First-principles data

r2SCAN run on AgScSnS4 [Imma] finished: bulk modulus K = 71 GPa
r²SCAN+U run on CdNiP2O7 [C2] finished: bulk modulus K = 134 GPa
r2SCAN run on MnNiAl2 [P4/mmm] finished: bulk modulus K = 112 GPa
r2SCAN run on SrAu2ZnAl [I-4m2] finished: bulk modulus K = 75 GPa
r2SCAN run on Ba2Zn3Ga5 [P-4m2] finished: bulk modulus K = 52 GPa
r2SCAN run on Ta3Nb2B6 [Amm2] finished: bulk modulus K = 296 GPa
PBEsol run on K2SrOsO6 [Fm-3m] finished: bulk modulus K = 81 GPa
r2SCAN run on Sc4Si2N [I4/mmm] finished: bulk modulus K = 108 GPa
r2SCAN run on TaCoRuZn [F-43m] finished: bulk modulus K = 219 GPa
r²SCAN+rVV10 run on C16H18N4Na2O12V2 [P-1] finished: bulk modulus K = 18 GPa
r²SCAN+rVV10 run on Rb2HgP [P63/mmc] finished: bulk modulus K = 19 GPa
PET-OMat-S (machine-learned potential) run on Ti3NbSi2 [Cmme] finished: bulk modulus K = 150 GPa
r2SCAN run on Sc2CoGe2 [C2/m] finished: bulk modulus K = 111 GPa
r2SCAN run on NiPdSn4 [P4/mmm] finished: bulk modulus K = 92 GPa
r2SCAN run on YNi4Cu [P-6m2] finished: bulk modulus K = 157 GPa
r2SCAN run on La2Ni4CuSi3 [P-4m2] finished: bulk modulus K = 128 GPa